Computed values

When Ag2RaSiS4 (I222) is calculated with hybrid DFT (HSE06), the conventional cell volume is 387.5 Å³, the number of atoms in the cell is 16 and the volume per atom is 24.22 Å³.

When GaAlPAs (Pmc21) is calculated with MACE-MPA-0 (machine-learned potential), the unit cell volume is 178.2 Å³, the number of formula units Z is 2 and the volume per atom is 22.27 Å³.